{"formula": "C18H28N4O2S2Si", "sg": "P-1", "xc": "r²SCAN+SOC", "spin splitting of the valence band [meV]": 0.00, "valence-band linear Rashba/Dresselhaus spin-splitting coefficient [eV Å]": 0.00, "spin splitting Δ_CB [meV]": 0.00, "spin-splitting coefficient α for conduction electrons [eV Å]": 0.00}
{"formula": "TiTaNi3", "sg": "C2/m", "xc": "r2SCAN meta-GGA", "magnetization M [μB per atom]": 0.00}